Calculated properties

BaSn2O2(OH)2 (space group P21/m), point defect V_O, site 4f at 0.15 0.5 0.72 by DD-RSH-CAM (remark: further charges may be stable) → (2+/1+) charge transition level above the VBM 1.07 eV, (2+/1+) charge transition level below the CBM 2.26 eV, (1+/0) charge transition level above the VBM 1.67 eV, (1+/0) charge transition level below the CBM 1.66 eV
C4H6CoN14 (space group P-1) by r²SCAN+rVV10 → hull distance 370 meV per atom, cohesive energy 4.46 eV per atom, volumetric mass density 2.07 g cm⁻³
Ti4Ni2In5 (space group P2/m) by r²SCAN → MFA critical temperature T_c 178 K
SrCa2Sb2 (space group P-3m1), at 600 K by r²SCAN+rVV10 → median MFP of heat-carrying phonons 13 nm, thermal-conductivity-weighted median phonon group velocity 2.1 km/s, median heat-carrier lifetime 5.3 ps
Hf8C2N3 (20-1) (space group C2/m) by r²SCAN → electron work function 3.6 eV
CaTi3O7 (space group Pnma) by r²SCAN+rVV10 → modulus of rigidity (G) 41 GPa, Young's modulus 93 GPa
In7Cr9S24 (010) (space group Cm), In-terminated, with 2 S, InCr2S4, 2 S, Cr and CrS beneath, from the bulk band edges by r²SCAN → E_vac − E_CBM 5.0 eV
C11H18N2O3S2 (space group P-1) by r²SCAN+rVV10 → per-atom electron population of the occupied C(2p) states 2.6, centroid of the occupied C 2p PDOS (E_VBM = 0) -5.74 eV, per-atom electron population of the occupied H(1s) states 0.6, centroid of the occupied H 1s PDOS (E_VBM = 0) -5.61 eV, per-atom electron population of the occupied O(2p) states 4.4, centroid of the occupied O 2p PDOS (E_VBM = 0) -4.63 eV
CaMg3Rh4N4 (space group I-42m) by GGA-PBEsol → density of electronic states g(E) within roughly 0.4 eV on either side of the Fermi level 0.379 states/eV per atom, polycrystalline shear modulus in the Voigt-Reuss-Hill approximation 43.16 GPa, E_Hill 117.2 GPa, CaRhN–MgRhN mixing energy (P42/mmc endmembers as reference) -0.216 meV per atom, VRH Poisson's ratio 0.358
SnGeO2 (space group Pc), +0.5% biaxial strain in the (010) plane by r²SCAN+rVV10 → cell length a 4.917 angstrom, b 5.443 angstrom, cell length c 5.183 angstrom, volumetric mass density 5.348 g cm⁻³, mean nearest-neighbor separation 1.962 angstrom, shortest center-to-vertex distance in the Ge coordination polyhedron 1.887 angstrom
CaCl2F8 (space group C2/c) by r²SCAN → mean atomic volume 15 Å^3/atom
Cs3Rb2CuSb2 (space group R-3m) by r²SCAN+rVV10 → average QTAIM charge of Cs 0.64 e, average QTAIM charge of Rb 0.72 e, average QTAIM charge of Cu -0.38 e, average QTAIM charge of Sb -1.49 e
LaPtNiGa (space group R3m) by GGA-PBEsol → C13 70.07 GPa, C33 133.0 GPa, C44 22.69 GPa, orientationally averaged unscreened plasma frequency 4.876 eV, Drude plasma frequency for light polarized in the basal plane 5.351 eV, c-axis Drude plasma frequency 3.751 eV
GaAlAsP (space group R3m), holes by HSE06+SOC → largest ratio of power factor to scattering time at 300 K 11 ×10¹⁰ W/(m K² s), largest ratio of power factor to scattering time at 600 K 37 ×10¹⁰ W/(m K² s), largest ratio of power factor to scattering time at 900 K 70 ×10¹⁰ W/(m K² s)
hexagonal La(OH)3 by r²SCAN → K/μ 3.17, longitudinal wave speed c_L 4.52 km/s, transverse sound velocity 2.13 km/s, average elastic wave velocity v_m 2.40 km/s, Debye temperature θ_D 329 K, minimum lattice thermal conductivity 1.0 W/(m·K)
PtCu5Zn6 (space group Cmmm) by r²SCAN → calculated energy gap 0.0 eV
KCrO3Cl (space group P21/c) by r²SCAN+SOC → spin splitting ΔE_VB 0.00 meV, coefficient α of the SOC-induced valence-band spin splitting 0.00 eV Å, conduction-band spin splitting Δ_c 0.00 meV, conduction-band spin-splitting coefficient α 0.00 eV Å
Ti2SiSb3 (space group P-4m2) by AM05 → density of electronic states g(E) within roughly 0.2 eV on either side of the Fermi level 0.389 states/eV per atom
Zr2GeSiTe2 (space group P-4m2) by r²SCAN → maximum phonon energy 39 meV
MgNiSi (space group P4/nmm), (001) surface, slab: large by RPBE → H adsorption energy (RPBE) -0.24 eV, RPBE E_ad(CO) -0.59 eV, RPBE ΔΔE_ads (H − CO) 0.35 eV
CsAgO (space group I4/mmm), point defect F_O by HSE06 → (1+/0) charge transition level above the VBM 1.92 eV, (1+/0) charge transition level below the CBM 0.83 eV, (0/1−) charge transition level above the VBM 2.02 eV, (0/1−) charge transition level below the CBM 0.72 eV
TaGe2/InP(110) contact by r²SCAN → specific interface energy γ_i 0.94 J/m²
Mg6In5Ga (space group Cmmm) by r²SCAN → per-atom electron population of the occupied Ga(4p) states 2.8, Ga 4p-band center vs. E_F (occupied states) -2.89 eV
C34H32N4O8Zn2 (space group P-1) by r²SCAN+rVV10 shifted to the HSE06 gap → index of refraction at 589 nm for light polarized 23° from the c-axis 1.63, index of refraction at 589 nm along a principal axis tilted 21° from b 1.80, refractive index at 589 nm normal to the bc plane 1.86
FeCo2Ge (space group P4/mmm) by GGA-PBEsol (remark: without LO-TO splitting) → highest phonon wavenumber at q = 0 (without LO–TO splitting) 292 cm⁻¹
Sr6MgTe8O22 (space group P1) by r²SCAN → electric field gradient V_zz at Mg 1.85 ×10²¹ V/m², η of the EFG at Mg 0.21, magnitude of e²qQ/h at the Mg site 8.90 MHz, highest Mg NQR frequency 2.64 MHz
AgTi(SO4)2 (space group C2/m) by r²SCAN+U → mean Ti spin magnetic moment including the spin polarization it induces 1 μ_B
AuSn3Se4 (space group I4/mmm) by r²SCAN+rVV10 → per-atom electron population of the occupied Au(5d) states 9.7, Au 5d-band center vs. E_F (occupied states) -3.62 eV, per-atom electron population of the occupied Sn(5s) states 1.8, Sn 5s-band center vs. E_F (occupied states) -6.29 eV, per-atom electron population of the occupied Sn(5p) states 1.8, per-atom electron population of the occupied Se(4p) states 4.5
rhombohedral AgTaO3 (space group R3c) by r²SCAN → phonon frequency ω of the mode with the highest Raman intensity 53 cm⁻¹, area fraction of the most intense Raman line in per cent 48, scattering efficiency of the strongest Raman line 3000 ×10⁻⁹ per cm per sr, total Raman efficiency S_tot 6300 ×10⁻⁹ per cm per sr, orientationally averaged clamped-ion permittivity 5.91
Mo3WO12 (space group P1) by HISS → mean atomic volume 14 Å^3/atom
KSrBiCl6 (space group P-31c) by r²SCAN+rVV10 → minimum bismuth–chlorine bond distance d_min 2.72 angstrom, minimum strontium–chlorine bond distance d_min 2.89 angstrom, minimum potassium–chlorine bond distance d_min 3.11 angstrom
Sr2CoN (space group P4/mmm) by r²SCAN → Curie–Weiss temperature -818 K